Simulation summary

Au(110)/ML WSe2 junction | r²SCAN+rVV10 | work of adhesion W_adh for rigid separation 0.740 J m⁻² | interfacial separation d_int 2.612 Å | contact work function 4.993 eV | change in E_vac after adding the 2D layer -0.833 eV
Bi3Se4(0001) on a MoSe2(0001) substrate | r²SCAN+rVV10 | shortest interatomic distance across the interface 3.54 Å | interface dipole Δ 0.00 eV
InS in R-3m, 2D sheet, 4-layer | r²SCAN+D3(BJ)-ATM+SOC | cleavage energy Ecl 0.23 J m⁻²
BHf2Ru6 in Fm-3m | HSE12 | computed band gap 0.00 eV
Fe2Ni5V in Fmm2 | r2SCAN | electric field gradient Vzz at V -2.02 ×10²¹ V/m² | EFG asymmetry parameter η at the V site 0.93 | unsigned quadrupole coupling constant (QCC) of V 2.54 MHz | highest-frequency V NQR line 0.493 MHz | electric field gradient Vzz at Fe 2.59 ×10²¹ V/m² | EFG asymmetry parameter η at the Fe site 0.83
Li6Mn2N2OS in Pc | r2SCAN | maximum local magnetic moment 3.16 μB | net magnetization 0.00 T | E(lowest non-FM order) − E(FM) -359 meV per magnetic atom
AgBaP in P63/mmc | r²SCAN+rVV10 | F_vib including zero-point energy at 50 K 23 meV atom⁻¹ | F_vib including zero-point energy at 100 K 18 meV atom⁻¹ | F_vib including zero-point energy at 200 K -8 meV atom⁻¹ | F_vib including zero-point energy at 298 K -44 meV atom⁻¹ | F_vib including zero-point energy at 600 K -200 meV atom⁻¹ | F_vib including zero-point energy at 1000 K -466 meV atom⁻¹
MnO6PtSb in C2/c, T = 300 K | r²SCAN+U | κ_lat (a axis) 15 W/m-K | b-axis lattice thermal conductivity 15 W/m-K | phonon thermal conductivity parallel to c 7.1 W/m-K
Ti2FeIr in Fm-3m | r2SCAN | bulk modulus B0 192 GPa
V2RhPt5 in Pbam | r2SCAN | V atomic magnetic moment μ(V) 1.57 μB | Rh atomic magnetic moment μ(Rh) -0.58 μB
w-BN in P63mc, B vacancy | r²SCAN with HSE06 band edges | trap level Et − Ev (2-/3-) 3.71 eV | trap depth Ec − Et (2-/3-) 2.82 eV
AlSiW in P3212 | r2SCAN | bulk modulus B0 206 GPa
MgO5SiV in Cc | r²SCAN+U | site-averaged V spin moment (incl. induced contributions) 1 μB
AuBa2Pd2 in Immm | r2SCAN | second-order elastic constant C44 14.9 GPa | second-order elastic constant C55 10.7 GPa | second-order elastic constant C66 27.8 GPa
AsCuMg in P4/nmm | the relaxation of a second structure type (r²SCAN) | ΔEg^DFT (initial phase → half-Heusler) -0.11 eV | ΔV/V_initial (initial phase → half-Heusler) 2.9 %
In3Rh in P42/mnm | r2SCAN | electron–phonon mass-enhancement parameter λ 0.42 | relative contribution of the three lowest phonon branches to λ 21 % | superconducting critical temperature Tc 0.19 K | Tc^aniso 0.26 K | critical temperature Tc estimated with McMillan's equation 0.22 K | Tc (Allen-Dynes) 0.23 K